First-principles data

When Ti₂Rh₃Ir₃ (space group Pmmm) is calculated with DFT-r2SCAN, the bulk resistivity times mean free path along the axis where the product is largest is 10.1 ×10⁻¹⁶ Ω m².
When ZnMnGeO₄ (space group Pnma) is calculated with r2SCAN+U, the avg. Bader vol. (Zn) is 9.1 Å³, the avg. Bader vol. (Mn) is 10.4 Å³, the avg. Bader vol. (Ge) is 8.0 Å³ and the avg. Bader vol. (O) is 13.7 Å³.
We ran r2SCAN+rVV10 on fergusonite LuNbO₄ and found that its heat of formation is -3.5 eV atom⁻¹.
We ran r2SCAN+U on Sr₄Ca₄Mn₇TiO₂₄ (space group Cm) and found that its electron effective mass along the c axis is 0.36 m_e, its electron mass parallel to the a-axis is 0.61 m_e and its electron effective mass along b is 0.62 m_e.
We ran DFT-r2SCAN on TaPdP₂ (space group Pnma) and found that its avg. Bader vol. (Ta) is 12.6 Å³, its avg. Bader vol. (Pd) is 15.2 Å³ and its avg. Bader vol. (P) is 16.0 Å³.
We ran DFT-HSE06 on Ba₃Mn₂RuO₉ (space group R3m) and found that its calculated direct gap Eg^dir is 1.85 eV.
When the (010) surface of ScWO4 (space group Cmmm) (3.5 Å film) is calculated with DFT-PBEsol, the vacuum work function is 3.7 eV.
We ran r2SCAN with HSE06 band edges on AuLu deposited on Al₂O₃ (remark: a learned potential made the glass; doubtful) and found that its Schottky barrier to the valence band is 4.95 eV.